Calculated properties

[r²SCAN] Y2Cu4GaSi3 (space group P-4m2, tetragonal): absorptive part of the interband relative permittivity at 0.5 eV = 61, absorptive part of the interband relative permittivity at 0.75 eV = 30, absorptive part of the interband relative permittivity at 1 eV = 22, absorptive part of the interband relative permittivity at 1.25 eV = 15, absorptive part of the interband relative permittivity at 1.5 eV = 13, absorptive part of the interband relative permittivity at 2 eV = 16
[r²SCAN] Pd9PtSn2 (space group P4/mmm): absorptive part of the interband relative permittivity at 0.5 eV = 110, absorptive part of the interband relative permittivity at 0.75 eV = 58, absorptive part of the interband relative permittivity at 1 eV = 53, absorptive part of the interband relative permittivity at 1.25 eV = 44, absorptive part of the interband relative permittivity at 1.5 eV = 32, absorptive part of the interband relative permittivity at 2 eV = 22
[r²SCAN] SrPd3Sn2 (space group P6/mmm, hexagonal): absorptive part of the interband relative permittivity at 3 eV = 7.3, absorptive part of the interband relative permittivity at 5 eV = 6.2
[r²SCAN] Y6AlSe3S2 (space group C2/m, monoclinic): absorptive part of the interband relative permittivity at 3 eV = 5.2, absorptive part of the interband relative permittivity at 5 eV = 5.9
[r²SCAN] Y3Rh2Sn4 (space group C2/m): absorptive part of the interband relative permittivity at 0.5 eV = 52, absorptive part of the interband relative permittivity at 0.75 eV = 36, absorptive part of the interband relative permittivity at 1 eV = 25, absorptive part of the interband relative permittivity at 1.25 eV = 20, absorptive part of the interband relative permittivity at 1.5 eV = 20, absorptive part of the interband relative permittivity at 2 eV = 18
[r²SCAN] Ba2Ir2Ga (space group C2/c): absorptive part of the interband relative permittivity at 3 eV = 16, absorptive part of the interband relative permittivity at 5 eV = 5.8
[r²SCAN] Sc4GeTe2S (space group P2/m, monoclinic): absorptive part of the interband relative permittivity at 3 eV = 8.2, absorptive part of the interband relative permittivity at 5 eV = 7.2
[r²SCAN] Ca2MgZn4Al3 (space group P-4m2, tetragonal): absorptive part of the interband relative permittivity at 3 eV = 16, absorptive part of the interband relative permittivity at 5 eV = 4.2